Simulation summary

Ca1 O5 Zn4 (P3m1) | DFT (r2SCAN) | net moment: 0.00 μB/formula unit
Li1 Mg2 Sn2 (I4/mmm) | DFT (r2SCAN) | total magnetic moment: 0.00 μB per formula unit
VMn2Co3 (Cmmm) | DFT (r2SCAN) | total spin moment per formula unit: 9.93 μB
Ni1 Pd5 (P4/mmm) | DFT (PBEsol) | total spin moment: 2.35 μB/formula unit
Co10GeB3 (Fm-3m) | DFT (r2SCAN) | magnetic moment: 11.8 μB/formula unit
Li11V2O4F9 (R-3m) | r2SCAN+U (remark: the magnetic order is undecided) | net magnetic moment: 0.00 μB per formula unit
Ge1 Ni2 Si1 (P21/m) | DFT (r2SCAN) | net moment per formula unit: 0.00 μB
Hg1 Pt1 S2 (P21/c) | hybrid DFT (HSE06) | magnetic moment: 0.00 μB/formula unit
Ca1 Cd1 Si1 (P63/mmc) | DFT (PBEsol) | magnetic moment: 0.00 μB per formula unit
C1 Nb2 Se2 (P-3m1) | DFT (r2SCAN) | total magnetic moment: 0.00 μB/formula unit
Bi1 K1 O1 Se1 (P4/nmm) | hybrid DFT (HSE06) | magnetic moment: 0.00 μB per formula unit
C2 Co1 Cr2 Fe3 Ga2 (Fmmm) | DFT (PBEsol) (remark: another spin order may be lower) | total magnetic moment per formula unit: 5.74 μB
Fe1 Nb1 Si1 (Pnma) | DFT (PBE) | magnetic moment: 0.00 μB per formula unit
Cu1 Hg2 Pd2 (I4/mmm) | DFT (r2SCAN) | magnetic moment per formula unit: 0.00 μB
Be3 Mn1 (I4/mmm) | DFT (r2SCAN) (remark: the magnetic order is undecided) | total magnetic moment: 0.23 μB per formula unit
NaGdBr4 (P2/c) | r2SCAN+rVV10 | magnetic moment: 0.00 μB per formula unit
Ag1 F6 Fe1 Zn1 (P-31c) | r2SCAN+U | total spin moment: 0.00 μB per formula unit
Cd1 Cu1 F6 V1 (P-31c) | PBE+U (remark: another spin order may be lower) | net moment per formula unit: 2.00 μB
Au2 N3 Ta4 (P63/mmc) | DFT (PBEsol) | total spin moment: 0.00 μB/formula unit
Se4 V1 W1 (Cmmm) | DFT (PBE) | total magnetic moment per formula unit: 0.44 μB
Ag1 Ba2 C1 (R-3m) | DFT (r2SCAN) (remark: the magnetic order is undecided) | magnetic moment: 0.33 μB per formula unit
rankinite (tricalcium disilicate) | DFT (r2SCAN) | total magnetic moment: 0.00 μB/formula unit
δ-molybdenum mononitride (P63mc) | vdW-DF2 | magnetic moment: 0.00 μB/formula unit
Li3 O4 Ru1 (P2/c) | r2SCAN+rVV10 | net moment per formula unit: 0.00 μB